DFT results

crystal; space group; method; result
2H-copper scandium oxide; P63/mmc; GGA-PBEsol; unit cell volume (Z = 2) 100.8 Å³
rhombohedral Sn2Pb3SeTe4; R-3m; GGA-PBEsol; unit cell volume (hexagonal axes, Z = 3) 943.3 Å³
NiCo2Si2; P3m1; GGA-PBE; unit cell volume (5 atoms) 60.16 Å³
tetragonal AlCu2Pt; I-4m2; SevenNet-l3i5 (machine-learned potential); "unit cell volume 107.2 Å³; number of atoms in the cell 8"